DFT results

KInSe in Cmcm was studied in HSE12s (remark: without LO-TO splitting), where its top optical phonon equals 162 cm-1. Within r²SCAN, half-Heusler MgAuSn (remark: without LO-TO splitting) is found to have a top optical phonon of 209 cm-1. Mg2CdHgSe4 in Pm, no. 6 (+0.5% biaxial strain parallel to (100)) was studied in PBEsol (remark: without LO-TO splitting), where its top optical phonon equals 291 cm-1. Sr6N2Te3 in I4/mmm, no. 139 was studied in r2SCAN+rVV10 (remark: without LO-TO splitting), where its top optical phonon equals 470 cm-1. Within SevenNet-l3i5 (machine-learned potential), BaSrZrS4 in I4mm, no. 107 (remark: without LO-TO splitting) is found to have a top optical phonon of 348 cm-1. HgC12N6H8Br2 in P-1, no. 2 was studied in r2SCAN+rVV10 (remark: without LO-TO splitting), where its top optical phonon equals 3210 cm-1. InAl3P2Sb2 in R3m, no. 160 (+0.5% biaxial strain parallel to (0001)) was studied in PBEsol (remark: without LO-TO splitting), where its top optical phonon equals 422 cm-1. Within PBEsol, CaSc2Ni3 in P4/mmm (remark: without LO-TO splitting) is found to have a top optical phonon of 265 cm-1.